Q: What does r2SCAN give for BiCu7O12 (space group Im-3, #204)?
A: The O 2p orbital occupancy per atom is 5.0 and the centroid of the occupied O 2p PDOS (E_VBM = 0) is -3.25 eV.

Task: estimate the r2SCAN+U result for BaCuSi2O6 (space group I41/acd).
Answer: O 2p orbital occupancy per atom 5.2 and centroid of the occupied O 2p PDOS (E_VBM = 0) -2.98 eV

Task: estimate the r2SCAN result for Ag2GaAl4 (space group R-3m).
Answer: Ag 4d orbital occupancy per atom 9.8, occupied Ag 4d band center relative to the Fermi level -5.90 eV, Ga 4s orbital occupancy per atom 1.1, occupied Ga 4s band center relative to the Fermi level -5.86 eV, Ga 4p orbital occupancy per atom 2.0 and occupied Ga 4p band center relative to the Fermi level -4.61 eV

Q: What does r2SCAN give for Hf2Ru5B2Sb (space group P4/mbm, #127)?
A: The Sb 5s orbital occupancy per atom is 1.3, the occupied Sb 5s band center relative to the Fermi level is -11.13 eV, the Sb 5p orbital occupancy per atom is 3.1 and the occupied Sb 5p band center relative to the Fermi level is -4.93 eV.

Q: What does r2SCAN give for Nb8Pt (space group I4/mmm, #139)?
A: The Nb 4d orbital occupancy per atom is 4.2, the occupied Nb 4d band center relative to the Fermi level is -1.84 eV, the Pt 5d orbital occupancy per atom is 8.8 and the occupied Pt 5d band center relative to the Fermi level is -4.25 eV.

Q: What does r2SCAN give for CaScAgIn (space group F-43m, #216)?
A: The In 5p orbital occupancy per atom is 3.2 and the occupied In 5p band center relative to the Fermi level is -1.59 eV.

Task: estimate the r2SCAN+rVV10 result for Au2SeBr3 (space group P-1).
Answer: Au 5d orbital occupancy per atom 9.4, centroid of the occupied Au 5d PDOS (E_VBM = 0) -3.57 eV, Se 4p orbital occupancy per atom 4.0, centroid of the occupied Se 4p PDOS (E_VBM = 0) -3.85 eV, Br 4p orbital occupancy per atom 5.3 and centroid of the occupied Br 4p PDOS (E_VBM = 0) -2.60 eV

Task: estimate the r2SCAN+rVV10 result for Zr2SiAsSe2 (space group P-4m2).
Answer: Zr 4d orbital occupancy per atom 3.0, occupied Zr 4d band center relative to the Fermi level -3.79 eV, Si 3p orbital occupancy per atom 2.7, As 4s orbital occupancy per atom 1.5, occupied As 4s band center relative to the Fermi level -12.24 eV and As 4p orbital occupancy per atom 3.5

Q: What does r2SCAN give for La8CoRh5 (space group I-4, #82)?
A: The Rh 4d orbital occupancy per atom is 8.4 and the occupied Rh 4d band center relative to the Fermi level is -2.33 eV.

Q: What does r2SCAN+rVV10 give for LaZn2Sb2 (space group P-3m1, #164)?
A: The La 5d orbital occupancy per atom is 2.3, the occupied La 5d band center relative to the Fermi level is -2.95 eV, the La 4f orbital occupancy per atom is 0.2, the occupied La 4f band center relative to the Fermi level is -1.90 eV, the Zn 3d orbital occupancy per atom is 10 and the occupied Zn 3d band center relative to the Fermi level is -8.02 eV.

Q: What does r2SCAN give for TiPtP (space group Pnma)?
A: The Ti 3d orbital occupancy per atom is 3.0, the occupied Ti 3d band center relative to the Fermi level is -2.44 eV, the Pt 5d orbital occupancy per atom is 8.8, the occupied Pt 5d band center relative to the Fermi level is -5.00 eV, the P 3p orbital occupancy per atom is 3.8 and the occupied P 3p band center relative to the Fermi level is -5.74 eV.

Task: estimate the r2SCAN+rVV10 result for RbHoS2 (space group R-3m, #166).
Answer: Rb 4p orbital occupancy per atom 6.0, centroid of the occupied Rb 4p PDOS (E_VBM = 0) -10.18 eV, Ho 5d orbital occupancy per atom 1.8, S 3p orbital occupancy per atom 4.9 and centroid of the occupied S 3p PDOS (E_VBM = 0) -1.47 eV

Q: What does r2SCAN+rVV10 give for BiGaSe (space group P3m1, #156)?
A: The Ga 4p orbital occupancy per atom is 1.8, the Se 4p orbital occupancy per atom is 4.4 and the occupied Se 4p band center relative to the Fermi level is -3.62 eV.

Task: estimate the r2SCAN result for TbFe4Al9Si6 (space group P4_2/nmc, #137).
Answer: Si 3p orbital occupancy per atom 2.8 and occupied Si 3p band center relative to the Fermi level -4.51 eV

Q: What does r2SCAN give for NiRhCu4 (space group P4/mmm, #123)?
A: The Ni 3d orbital occupancy per atom is 9.0, the occupied Ni 3d band center relative to the Fermi level is -1.43 eV, the Rh 4d orbital occupancy per atom is 8.4, the occupied Rh 4d band center relative to the Fermi level is -2.74 eV, the Cu 3d orbital occupancy per atom is 9.8 and the occupied Cu 3d band center relative to the Fermi level is -2.88 eV.

Q: What does r2SCAN+rVV10 give for ZnPtCl6 (space group C2, #5)?
A: The Zn 3d orbital occupancy per atom is 10, the centroid of the occupied Zn 3d PDOS (E_VBM = 0) is -5.20 eV, the Pt 5d orbital occupancy per atom is 8.0, the centroid of the occupied Pt 5d PDOS (E_VBM = 0) is -3.62 eV, the Cl 3p orbital occupancy per atom is 5.4 and the centroid of the occupied Cl 3p PDOS (E_VBM = 0) is -2.21 eV.

Task: estimate the r2SCAN result for In3PaF8 (space group Pm-3m, #221).
Answer: Pa 5f orbital occupancy per atom 1.3, centroid of the occupied Pa 5f PDOS (E_VBM = 0) -3.96 eV, F 2p orbital occupancy per atom 5.5 and centroid of the occupied F 2p PDOS (E_VBM = 0) -4.11 eV

Q: What does r2SCAN+rVV10 give for SrCuPS4 (space group I-4)?
A: The Cu 3d orbital occupancy per atom is 9.7, the centroid of the occupied Cu 3d PDOS (E_VBM = 0) is -1.73 eV, the P 3p orbital occupancy per atom is 2.9, the S 3p orbital occupancy per atom is 4.8 and the centroid of the occupied S 3p PDOS (E_VBM = 0) is -3.23 eV.

Task: estimate the r2SCAN result for TiMn2As4 (space group C2/m, #12).
Answer: Ti 3d orbital occupancy per atom 2.9, occupied Ti 3d band center relative to the Fermi level -2.27 eV, Mn 3d orbital occupancy per atom 5.6, occupied Mn 3d band center relative to the Fermi level -3.05 eV, As 4s orbital occupancy per atom 1.7 and occupied As 4s band center relative to the Fermi level -11.06 eV

Q: What does r2SCAN+U give for Sr3Co2IrO9 (space group C2, #5)?
A: The Co 3d orbital occupancy per atom is 6.8, the centroid of the occupied Co 3d PDOS (E_VBM = 0) is -4.70 eV, the Ir 5d orbital occupancy per atom is 6.0, the centroid of the occupied Ir 5d PDOS (E_VBM = 0) is -5.12 eV, the O 2p orbital occupancy per atom is 5.1 and the centroid of the occupied O 2p PDOS (E_VBM = 0) is -2.75 eV.

Task: estimate the r2SCAN result for ErCd2 (space group P6/mmm, #191).
Answer: Er 5d orbital occupancy per atom 2.6, occupied Er 5d band center relative to the Fermi level -1.80 eV, Cd 4d orbital occupancy per atom 9.9 and occupied Cd 4d band center relative to the Fermi level -9.09 eV

Q: What does r2SCAN+U+rVV10 give for RbCdVBr6 (space group C2, #5)?
A: The Br 4p orbital occupancy per atom is 5.5 and the centroid of the occupied Br 4p PDOS (E_VBM = 0) is -1.66 eV.

Task: estimate the r2SCAN result for K3AgPb2O6 (space group C2/m, #12).
Answer: Pb 6p orbital occupancy per atom 0.9, centroid of the occupied Pb 6p PDOS (E_VBM = 0) -3.92 eV, O 2p orbital occupancy per atom 5.0 and centroid of the occupied O 2p PDOS (E_VBM = 0) -2.59 eV

Q: What does r2SCAN+rVV10 give for Sr4OBr6 (space group P6_3mc, #186)?
A: The O 2p orbital occupancy per atom is 5.4, the centroid of the occupied O 2p PDOS (E_VBM = 0) is -0.28 eV, the Br 4p orbital occupancy per atom is 5.7 and the centroid of the occupied Br 4p PDOS (E_VBM = 0) is -1.50 eV.

Q: What does r2SCAN give for TmPtAs (space group P6_3/mmc, #194)?
A: The Tm 5d orbital occupancy per atom is 2.1, the occupied Tm 5d band center relative to the Fermi level is -3.38 eV, the Pt 5d orbital occupancy per atom is 8.9, the occupied Pt 5d band center relative to the Fermi level is -3.82 eV, the As 4s orbital occupancy per atom is 1.5 and the occupied As 4s band center relative to the Fermi level is -12.09 eV.

Q: What does r2SCAN+rVV10 give for CaLa4Sb5 (space group Immm)?
A: The La 5d orbital occupancy per atom is 2.0, the La 4f orbital occupancy per atom is 0.1, the occupied La 4f band center relative to the Fermi level is -0.72 eV, the Sb 5s orbital occupancy per atom is 1.6, the occupied Sb 5s band center relative to the Fermi level is -8.02 eV and the Sb 5p orbital occupancy per atom is 4.0.

Q: What does r2SCAN+rVV10 give for trigonal iron thiogallate?
A: The Fe 3d orbital occupancy per atom is 6.3, the centroid of the occupied Fe 3d PDOS (E_VBM = 0) is -3.21 eV, the Ga 4s orbital occupancy per atom is 1.0, the centroid of the occupied Ga 4s PDOS (E_VBM = 0) is -9.16 eV, the Ga 4p orbital occupancy per atom is 1.7 and the S 3p orbital occupancy per atom is 4.7.

Task: estimate the r2SCAN+rVV10 result for RbBaYCl6 (space group P-31c, #163).
Answer: Rb 4p orbital occupancy per atom 6.0, centroid of the occupied Rb 4p PDOS (E_VBM = 0) -8.15 eV, Ba 5p orbital occupancy per atom 6.0, centroid of the occupied Ba 5p PDOS (E_VBM = 0) -10.34 eV, Y 4d orbital occupancy per atom 1.6 and Cl 3p orbital occupancy per atom 5.6

Q: What does r2SCAN+rVV10 give for MnZrTe3 (space group P2_1/m, #11)?
A: The Te 5p orbital occupancy per atom is 4.6 and the centroid of the occupied Te 5p PDOS (E_VBM = 0) is -3.01 eV.

Task: estimate the r2SCAN result for SrMg2InSn2 (space group P-3m1, #164).
Answer: In 5s orbital occupancy per atom 1.6, occupied In 5s band center relative to the Fermi level -5.02 eV, In 5p orbital occupancy per atom 2.3, occupied In 5p band center relative to the Fermi level -3.40 eV, Sn 5s orbital occupancy per atom 1.7 and occupied Sn 5s band center relative to the Fermi level -6.98 eV

Task: estimate the r2SCAN+rVV10 result for Rb2NbBr5Cl (space group I4mm).
Answer: Rb 4p orbital occupancy per atom 6.0, centroid of the occupied Rb 4p PDOS (E_VBM = 0) -10.84 eV, Nb 4d orbital occupancy per atom 3.6, Br 4p orbital occupancy per atom 5.4, centroid of the occupied Br 4p PDOS (E_VBM = 0) -3.00 eV and Cl 3p orbital occupancy per atom 5.4

Task: estimate the r2SCAN result for CuAg2Au (space group I4/mmm).
Answer: Cu 3d orbital occupancy per atom 9.8, occupied Cu 3d band center relative to the Fermi level -2.50 eV, Ag 4d orbital occupancy per atom 9.9, occupied Ag 4d band center relative to the Fermi level -4.81 eV, Au 5d orbital occupancy per atom 9.8 and occupied Au 5d band center relative to the Fermi level -4.65 eV